Computed values

Within r2SCAN+rVV10 with HSE06 band edges, a monoclinic Mg3P2O8 (011)/monoclinic ZnWO4 (110) junction, coincidence cell 2 is found to have a VBO (Mg3P2O8 − ZnWO4) of -0.00375 eV and a CBO (Mg3P2O8 − ZnWO4) of 2.89 eV. Within r2SCAN+rVV10 with HSE06 band edges, a tetragonal CdAs2 (100)/cubic InP (111)A junction, coincidence cell 2 is found to have a VBO (CdAs2 − InP) of 0.154 eV and a CBO (CdAs2 − InP) of -0.318 eV. a monoclinic Sr2B2O5 (001)/sulvanite-type Cu3VSe4 (110) junction was studied in r2SCAN+rVV10 with HSE06 band edges, where its VBO (Sr2B2O5 − Cu3VSe4) equals -2.15 eV and its CBO (Sr2B2O5 − Cu3VSe4) equals 2.32 eV. a rhombohedral RbSmS2 (0001)/rhombohedral Al2O3 (0001) junction was studied in r2SCAN+rVV10 with HSE06 band edges (remark: 4f levels left out), where its VBO (RbSmS2 − Al2O3) equals 2.62 eV and its CBO (RbSmS2 − Al2O3) equals -2.49 eV.